DFT results

r2SCAN meta-GGA gives YCoGa3Ge (I4mm, tetragonal) a mean interband contribution to Im ε between 800 and 2500 nm of 35.8, a volume-normalized absorption cross-section of a small spherical particle in water, averaged over λ = 700–1350 nm of 4.7 μm² per μm³ and a volume-normalized absorption cross-section of a small spherical particle in water, averaged over λ = 400–700 nm of 10.8 μm² per μm³.